When fcc Ca (space group Fm-3m) is calculated with r²SCAN+D4, the density of states within about 0.4 eV of the Fermi level is 1.049 states/eV per atom.

We ran PBEsol+U on Zr2Ti3N5 (space group R-3m, no. 166) and found that its density of states within about 0.4 eV of the Fermi level is 0.383 states/eV per atom.

When IrPd (space group P4/mmm, no. 123) is calculated with DFT (PBE), the density of states within about 0.4 eV of the Fermi level is 1.384 states/eV per atom and the energy of mixing from Pd and Ir in the Fm-3m structure is 187.3 meV/atom.

When Ag (space group Fm-3m) is calculated with revTPSS, the density of states within about 0.4 eV of the Fermi level is 0.275 states/eV per atom.

When ThAu (space group Cmcm, no. 63) is calculated with r2SCAN meta-GGA, the density of states within about 0.4 eV of the Fermi level is 0.951 states/eV per atom.

We ran DFT-LDA on AgRh3 (space group Pm-3m, no. 221) (remark: doubtful) and found that its density of states within about 0.4 eV of the Fermi level is 1.561 states/eV per atom and its largest spin moment on one atom is 0.000 μB.

We ran DFT (PBEsol) on Y3ZrB8 (space group P6/mmm) and found that its density of states within about 0.4 eV of the Fermi level is 0.271 states/eV per atom, its shear modulus (Hill average) is 176.2 GPa, its Young's modulus (Hill average) is 403.1 GPa, its elastic constant C11 is 419.6 GPa, its elastic constant C12 is 47.57 GPa and its elastic constant C13 is 100.3 GPa.

When TaNb3C4 (space group P-6m2) is calculated with DFT (PBE), the density of states within about 0.4 eV of the Fermi level is 0.405 states/eV per atom.

When InW (space group Pm-3m) is calculated with rSCAN, the density of states within about 0.4 eV of the Fermi level is 0.898 states/eV per atom.

When CdSe (space group P6_3/mmc, no. 194) is calculated with DFT (PBEsol) (remark: doubtful), the density of states within about 0.4 eV of the Fermi level is 0.062 states/eV per atom.

We ran DFT (PBEsol) on L10 AgPd and found that its density of states within about 0.4 eV of the Fermi level is 0.551 states/eV per atom, its shear modulus (Hill average) is 50.87 GPa, its Young's modulus (Hill average) is 137.8 GPa, its highest zone-centre vibration of the computed cell is 205.1 cm⁻¹, its energy of mixing from Ag and Pd in the Fm-3m structure is -33.82 meV/atom and its Poisson's ratio (Hill average) is 0.354.

When ZnCdTi2C2Se2 (space group Pmm2) (2 + 2 superlattice) is calculated with DFT (PBE), the density of states within about 0.4 eV of the Fermi level is 0.160 states/eV per atom.

We ran r2SCAN meta-GGA on a substitutional Lu impurity at the Sc site in ScSn3 (space group P6_3/mmc, no. 194) (with 25% lutetium) and found that its density of states within about 0.4 eV of the Fermi level is 0.520 states/eV per atom.

We ran r2SCAN meta-GGA on TiCoSi (space group P31m) and found that its density of states within about 0.4 eV of the Fermi level is 0.625 states/eV per atom.

We ran DFT-LDA on NbMo (space group Pm-3m, no. 221) (superlattice period 1 + 1) and found that its density of states within about 0.4 eV of the Fermi level is 0.645 states/eV per atom, its Drude plasma energy (mean over directions) is 8.594 eV and its resistivity times mean free path, ρλ (mean over directions) is 6.106 10⁻¹⁶ Ω m².

When a neutral Mo vacancy (next to 6 N) in NbMo2CN2 (space group P3m1) (24-atom cell) is calculated with DFT-LDA, the density of states within about 0.4 eV of the Fermi level is 0.362 states/eV per atom.

We ran DFT (PBE) on Cu2CoSn (space group Cmcm, no. 63) and found that its density of states within about 0.4 eV of the Fermi level is 0.720 states/eV per atom and its spin polarisation near the Fermi level is -15.85 %.

When Si5C2Ge3 (space group R3m, no. 160) is calculated with GFN1-xTB (tight binding), the density of states within about 0.4 eV of the Fermi level is 0.090 states/eV per atom.

When Pd4Au3Ag2In3 (space group P-3m1, no. 164) (pressurized to 6 GPa) is calculated with r2SCAN meta-GGA, the density of states within about 0.4 eV of the Fermi level is 0.309 states/eV per atom.

When a substitutional Au impurity at the Pt site in CoPtSi2 (space group Pmc2_1, no. 26) (with 12.5% gold) is calculated with r2SCAN meta-GGA, the density of states within about 0.4 eV of the Fermi level is 0.225 states/eV per atom.

We ran r2SCAN meta-GGA on hcp Pt (space group P6_3/mmc, no. 194) (remark: doubtful) and found that its density of states within about 0.4 eV of the Fermi level is 1.489 states/eV per atom.

When SrLa (space group P4/mmm, no. 123) is calculated with r2SCAN meta-GGA, the density of states within about 0.4 eV of the Fermi level is 1.632 states/eV per atom.

We ran r2SCAN meta-GGA on D022 TaAl3 (space group I4/mmm, no. 139) and found that its density of states within about 0.4 eV of the Fermi level is 0.154 states/eV per atom.

When Ba3TaHf2O9 (space group P4/mmm, no. 123) is calculated with DFT-LDA (remark: doubtful), the density of states within about 0.4 eV of the Fermi level is 0.148 states/eV per atom.

We ran optB88-vdW on Hf4TiC2N3 (space group Cm) and found that its density of states within about 0.4 eV of the Fermi level is 0.257 states/eV per atom.

When YHf2B6 (space group R-3m, no. 166) is calculated with DFT (PBEsol), the density of states within about 0.4 eV of the Fermi level is 0.172 states/eV per atom, the shear modulus (Hill average) is 226.0 GPa, the Young's modulus (Hill average) is 511.9 GPa, the highest zone-centre vibration of the computed cell is 794.7 cm⁻¹, the energy of mixing from YB2 and HfB2 in the P6/mmm structure is 20.38 meV/atom and the Poisson's ratio (Hill average) is 0.133.

We ran DFT (PBE) on a neutral Sb-on-In antisite defect in InSbTe3 (space group P-1, no. 2) (30-site supercell) and found that its density of states within about 0.4 eV of the Fermi level is 0.340 states/eV per atom.

When a substitutional Zn impurity at the Co site (site 2 of 2) in Co3NiSi8 (space group Pmmm, no. 47) (substituted fraction x = 1/6) is calculated with DFT (PBE), the density of states within about 0.4 eV of the Fermi level is 0.183 states/eV per atom.

We ran WC on ZrSc3Ru4 (space group Im-3m, no. 229) and found that its density of states within about 0.4 eV of the Fermi level is 0.730 states/eV per atom.

We ran DFT (PBEsol) on PtPdAu2 (space group P2/m, no. 10) (uniaxial strain ∥ [100]: +1.5%, transverse dimensions constant) (remark: doubtful: the average over energy may be far from the value at the Fermi level itself, and can even change the other way) and found that its density of states within about 0.4 eV of the Fermi level is 0.662 states/eV per atom.

When HfBe7 (space group P-6m2, no. 187) is calculated with r2SCAN meta-GGA, the density of states within about 0.4 eV of the Fermi level is 0.447 states/eV per atom.

We ran DFT-LDA on TiTaSi4 (space group Amm2, no. 38) and found that its density of states within about 0.4 eV of the Fermi level is 0.428 states/eV per atom.